Computed values

| formula | space group | functional | result |
|---|---|---|---|
| Li2SrOs2O7 (lithium strontium osmium oxide) | I4/mmm, tetragonal | r2SCAN | energy above the hull (EAH) 32 meV atom⁻¹; cohesive energy (E_coh) 5.23 eV per atom; density 7.38 g/cm³; ΔE_f with SOC -1.812 eV per atom |
| CsK2InBr6 (cesium potassium indium bromide) | R3, rhombohedral | r²SCAN+rVV10 | energy above the hull (EAH) 69 meV atom⁻¹; cohesive energy (E_coh) 3.00 eV per atom; density 3.45 g/cm³ |
| RbK2GaI4 (rubidium potassium gallium iodide) | P2/m, monoclinic | r²SCAN+rVV10 | energy above the hull (EAH) 72 meV atom⁻¹; cohesive energy (E_coh) 2.76 eV per atom; density 3.62 g/cm³; ΔE_f with SOC -1.306 eV per atom |
| C10H12IN3O | P-1, triclinic | r²SCAN+rVV10 | energy above the hull (EAH) 166 meV atom⁻¹; cohesive energy (E_coh) 4.76 eV per atom; density 1.91 g/cm³; ΔE_f with SOC -0.173 eV per atom |
| RbNa2UBr6 | R3 | r²SCAN+U | energy above the hull (EAH) 34 meV atom⁻¹; density 3.99 g/cm³ |
| Li5MoO5 (lithium molybdenum oxide) | C2/m, monoclinic | r²SCAN+U | energy above the hull (EAH) 7 meV atom⁻¹; density 3.35 g/cm³ |
| CaAl2GeO6 | C2/c | r2SCAN | energy above the hull (EAH) 84 meV atom⁻¹; cohesive energy (E_coh) 5.89 eV per atom; density 3.57 g/cm³ |
| TlNp6O18 (thallium neptunium oxide) | P1, triclinic | r²SCAN+U | energy above the hull (EAH) 16 meV atom⁻¹; density 7.00 g/cm³ |